First-principles data

Q: What does r2SCAN give for tetragonal ordered Sc3Ga0.5Al0.5 in P4/mmm?
A: The E_above_hull is 45 meV per atom, the cohesion energy is 4.13 eV/atom, the electronic density of states at the Fermi level N(EF) is 0.71 per eV per atom, the bare Sommerfeld coefficient is 6.72 mJ/(mol K²) and the density is 3.53 g/cc.

Q: What does r²SCAN+U give for Rb3Sr2UO6 in C2/m?
A: The 50 K vibrational entropy is 42 J/(mol K), the 100 K vibrational entropy is 121 J/(mol K), the 200 K vibrational entropy is 257 J/(mol K), the 298 K vibrational entropy is 358 J/(mol K), the 600 K vibrational entropy is 553 J/(mol K) and the 1000 K vibrational entropy is 702 J/(mol K).

Task: estimate the r2SCAN result for tetragonal Ta5AlP2 in I4/mcm.
Answer: E_above_hull 19 meV per atom, cohesion energy 6.94 eV/atom, electronic density of states at the Fermi level N(EF) 0.44 per eV per atom, bare Sommerfeld coefficient 8.32 mJ/(mol K²), density 13.06 g/cc and formation energy per atom including spin-orbit coupling -0.682 eV/atom

Task: estimate the r2SCAN result for rhombohedral Ti2CAs in R3m.
Answer: E_above_hull 78 meV per atom, cohesion energy 5.91 eV/atom, electronic density of states at the Fermi level N(EF) 0.65 per eV per atom, bare Sommerfeld coefficient 6.12 mJ/(mol K²) and density 5.72 g/cc

Task: estimate the r2SCAN result for tetragonal AgAl8 in I4/mmm.
Answer: E_above_hull 35 meV per atom, cohesion energy 3.49 eV/atom, electronic density of states at the Fermi level N(EF) 0.32 per eV per atom, bare Sommerfeld coefficient 6.84 mJ/(mol K²) and density 3.70 g/cc

Q: What does r2SCAN give for clathrate-I Sr4Si23?
A: The E_above_hull is 87 meV per atom, the cohesion energy is 4.34 eV/atom, the electronic density of states at the Fermi level N(EF) is 0.43 per eV per atom, the bare Sommerfeld coefficient is 27.5 mJ/(mol K²) and the density is 3.07 g/cc.

Q: What does r2SCAN give for Cr6FeRh5 in Immm?
A: The cohesion energy is 4.49 eV/atom, the electronic density of states at the Fermi level N(EF) is 0.94 per eV per atom, the bare Sommerfeld coefficient is 26.5 mJ/(mol K²) and the density is 9.01 g/cc.

Q: What does r²SCAN+rVV10 give for In3S4 in P-43m?
A: The E_above_hull is 157 meV per atom, the cohesion energy is 3.49 eV/atom, the electronic density of states at the Fermi level N(EF) is 0.33 per eV per atom, the bare Sommerfeld coefficient is 5.46 mJ/(mol K²) and the density is 4.14 g/cc.